DFT results

Within r²SCAN, Ge2B2O5 (P1) is found to have a centre wavenumber of the strongest Raman band of 143 cm⁻¹, an area % of the strongest Raman peak of 7, a scattering efficiency of the most intense Raman band of 41 ×10⁻⁹ per cm per sr, a Raman efficiency summed over all modes of 610 ×10⁻⁹ per cm per sr and an average ion-clamped dielectric constant of 3.65. melt-quenched amorphous SiN₀.₅₁₅ (mass density 2.551 g cm⁻³) was studied in r2SCAN+rVV10 (remark: a learned potential made the glass), where its hydrostatic pressure equals -2.1 GPa. The (001) surface of Na2IrTaO6 (P21/c) was studied in r²SCAN, where its vacuum work function equals 4.05 eV. Rb2PdTeSe (Imm2) was studied in PBEsol (remark: without LO-TO splitting), where its highest-frequency Γ mode without LO–TO splitting equals 217 cm⁻¹. Within r²SCAN, Bi3InO6 (R-3) is found to have a static dielectric constant of 24.0. Cobalt substituting for aluminum (Co_Al) in Ba₃Al₃As₅ (R3̄c, no. 167) (Wyckoff position 18e (0.27, 0, 0.25), at the chemical potential limit most favorable to the defect) was studied in r2SCAN+rVV10 with HSE06 band edges, where its defect formation energy ΔHD,q (q = +2, EF = EV) equals 1.30 eV, its defect formation energy ΔHD,q (q = 0, EF = EV) equals 0.97 eV, its defect formation energy ΔHD,q (q = -1, EF = EV) equals 1.47 eV, its defect formation energy ΔHD,q (q = -2, EF = EV) equals 2.79 eV, its defect formation energy ΔHD,q (q = -3, EF = EV) equals 5.00 eV and its defect formation energy ΔHD,q (q = -4, EF = EV) equals 7.62 eV. Within Stillinger-Weber (force field), Cd₃Hg₂Se₅ (I4̄m2, no. 119) is found to have an average volume per atom of 27.9 Å3/atom. Within r2SCAN with HSE06 band edges, antimony substituting for tellurium (Sb_Te) in Cu₁₀Te₄S₁₃ (Cm, no. 8) (Wyckoff site 2a, (x, y, z) = (0.21, 0, 0.53), atomic chemical potentials minimizing the defect formation energy) is found to have a defect formation energy ΔHD,q (q = +1, EF = EV) of 0.99 eV, a defect formation energy ΔHD,q (q = 0, EF = EV) of 0.75 eV and a defect formation energy ΔHD,q (q = -1, EF = EV) of 0.82 eV. ZnAl₂SiN₄ (Cm, no. 8) was studied in r²SCAN, where its average volume per atom equals 10.3 Å3/atom. Within DD-RSH-CAM, Se vacancy in PdGeSeS2 (C2/m) (remark: further charges may be stable) is found to have a (0/-1) CTL above the VBM of 1.82 eV, a (0/-1) CTL below the CBM of 0.66 eV, a (-1/-2) CTL above the VBM of 2.19 eV and a (-1/-2) CTL below the CBM of 0.29 eV. Within HSE06, Rb₂UO₂Se₂ (C2/m, no. 12) is found to have a computed bandgap energy of 2.29 eV. Within r2SCAN+rVV10, Ag₂TeS₃ (Cmc2₁, no. 36) is found to have an average QTAIM atomic volume of Ag of 21.9 Å^3, an average QTAIM atomic volume of Te of 27.3 Å^3 and an average QTAIM atomic volume of S of 26.6 Å^3. Within r²SCAN, Ta₆NiGa₂ (P6̄2m, no. 189) is found to have an interband imaginary permittivity ε″ at 0.5 eV of 55, an interband imaginary permittivity ε″ at 0.75 eV of 30, an interband imaginary permittivity ε″ at 1 eV of 40, an interband imaginary permittivity ε″ at 1.25 eV of 36, an interband imaginary permittivity ε″ at 1.5 eV of 31 and an interband imaginary permittivity ε″ at 2 eV of 23. Within PBEsol, CdMnSe₂ (Cm, no. 8) ((001) biaxial strain, ε = -1.6%) is found to have a max. atomic spin moment ms of 4.114 μB, an E(ε) − E(0) of 3.283 meV per atom and a half-trace of the in-plane stress tensor (compression negative) of -1.252 GPa. RuIr6Ga (P4/mmm) was studied in r²SCAN, where its total DOS at the Fermi energy calculated with SOC equals 0.58 per eV per atom. The (210) surface of TaFeP (Pnma) (no spin) was studied in r²SCAN, where its surface energy γ equals 2.41 J m-2.